First-principles data

We ran DFT-PBEsol on Al4NiPt2 (R-3m) and found that its volume of the unit cell (hexagonal axes, Z = 3) is 309.0 Å³. We ran DFT (r2SCAN) on Nb3GeN (Cmcm) and found that its unit cell volume is 289.6 Å³ and its number of atoms in the cell is 20. When Ni9Co3Ti4 (P-6m2) is calculated with DFT (r2SCAN), the volume of the unit cell (Z = 1) is 182.9 Å³. We ran DFT (r2SCAN) on AlV4Mo5 (P4/mmm) and found that its cell volume (10 atoms) is 145.3 Å³ and its volume per atom is 14.53 Å³.